crystal; space group; system; theory; surface energy σ [J/m²]
C15b Laves phase MgCu4Sn(210) surface; -; -; r²SCAN; 1.4
Sr7Mg2Sb2Te6; P-3m1; (10-12) surface; r²SCAN+rVV10; 0.6